Calculated properties

Hf3FeAl3Ge2 (space group P-62m)
functional: r2SCAN
DOS at the Fermi level: 0.53 per eV per atom